Simulation summary

formula & symmetry & system & theory & remark & result \\
\hline
CoSnO$_{3}$ (cobalt metastannate) & R$\bar{3}$, rhombohedral & - & r2SCAN+rVV10 & - & largest spin moment on one atom 2.632 μB \\
HfZr3SeTe7 & Pm & As substituting for Te (site 5 of 7), 1 in 14 & r2SCAN meta-GGA & - & density of states within about 0.4 eV of the Fermi level 0.223 states/eV per atom \\
HfNi$_{2}$B$_{2}$ & I4/mmm, tetragonal & neutral boron-on-nickel antisite defect (B$_\text{Ni}$), periodic cell with 25 atoms & HSEsol & - & density of states within about 0.4 eV of the Fermi level 0.355 states/eV per atom \\
(0001)-oriented Ti$_{2}$Au$_{2}$N surface & P$\bar{3}$m1, trigonal & - & r2SCAN meta-GGA & - & work function 4.19 eV \\
Sr$_{2}$SiSe$_{2}$S$_{2}$ & P2$_{1}$/m, monoclinic & conduction-band electrons & HSE06 with spin–orbit coupling & - & Seebeck coefficient at 600 K (doping 1e+18 per cm³) -570 μV/K; Seebeck coefficient at 600 K (doping 1e+19 per cm³) -373 μV/K; Seebeck coefficient at 600 K (doping 1e+20 per cm³) -190 μV/K; Seebeck coefficient at 600 K (doping 1e+21 per cm³) -72 μV/K \\
Ca$_{2}$LaAl$_{9}$ & R$\bar{3}$m, rhombohedral & - & r2SCAN meta-GGA & - & states at the Fermi level 0.48 per eV per atom \\
Na$_{3}$Au(S$_{2}$O$_{3}$)$_{2}$·2H$_{2}$O & P2$_{1}$/c, monoclinic & - & r2SCAN shifted to the HSE06 gap & - & onset of direct absorption at 1 per μm 4.59 eV; calculated onset above band gap 0.01 eV; onset of direct absorption at 10 per μm 4.69 eV; direct absorption at 589 nm 0.00 per μm; efficiency of an ideal solar cell 0.5 μm thick by direct absorption 0.0 % \\
VCr$_{2}$B$_{4}$ & Immm, orthorhombic & - & r2SCAN meta-GGA & - & log moment slope with log volume 6.66; hydrostatic bulk modulus 223 GPa \\
a-Ga$_{0.48}$In$_{0.28}$Sn$_{0.24}$O$_{1.62}$ & - & - & r2SCAN+rVV10 & a learned potential made the glass & Cahill-Pohl minimum thermal conductivity at 300 K 0.98 W/(m K); Cahill-Pohl minimum thermal conductivity at high temperature 1.1 W/(m K); longitudinal speed of sound 5.29 km/s; transverse speed of sound 2.67 km/s \\
BaAg$_{2}$PdF$_{6}$ & C2/m, monoclinic & - & r2SCAN meta-GGA & - & electrons per atom (filled shells, Ag 4d) 9.9; band centre from the valence band top (filled shells, Ag 4d) -1.35 eV; electrons per atom (filled shells, Ba 5p) 5.9; band centre from the valence band top (filled shells, Ba 5p) -11.00 eV; electrons per atom (filled shells, Pd 4d) 8.4; band centre from the valence band top (filled shells, Pd 4d) -1.75 eV \\
LiCu$_{47}$Sn$_{16}$ & Cm, monoclinic & - & r2SCAN meta-GGA & - & net moment 0.00 μB per atom \\
Y4PBr6 & Pbam & - & HSE06 hybrid DFT & - & calculated band gap 0.00 eV \\